MoNiBi4 [P21212] / r2SCAN+rVV10 / volume of the unit cell (Z = 2) 300.2 Å³
InTlSe2 [R3m] / AM05 / volume of the unit cell (hexagonal axes, 12 atoms) 323.7 Å³
BaPdLi2 [R-3m] / GGA-PBEsol / volume of the unit cell (hexagonal axes) 290.0 Å³ / number of formula units Z 3 / volume per atom 24.17 Å³
21R hexagonal perovskite Ba7Ca2Mn5O20 / r2SCAN+U / volume of the unit cell (hexagonal axes, Z = 3) 1452 Å³
C6Br6 [P21/c] / r2SCAN+D3(BJ) / volume of the unit cell 521.7 Å³ / number of formula units Z 2
Ta3NbSe2 [P4mm] / rev-vdW-DF2 / volume of the unit cell 113.0 Å³ / number of formula units Z 1
hafnium dioxide (HfO2) [Pnma] / r²SCAN / volume of the unit cell (Z = 4) 168.6 Å³
KHo(SO4)2·H2O [P21/c] / r²SCAN / volume of the unit cell 738.6 Å³ / number of formula units Z 4
WO3 [I41md] / r2SCAN+U / volume of the unit cell 547.5 Å³ / number of formula units Z 8
HfSeH2 [R-3m] / optB88-vdW / volume of the unit cell (hexagonal axes, Z = 6) 310.4 Å³ / volume per atom 12.93 Å³
WMo2 [Fmmm] / LDA / volume of the unit cell 182.2 Å³ / number of atoms in the cell 12 / volume per atom 15.18 Å³
SnGeSTe [R3m] / GGA-PBEsol / volume of the unit cell (hexagonal axes) 299.0 Å³ / number of formula units Z 3 / volume per atom 24.91 Å³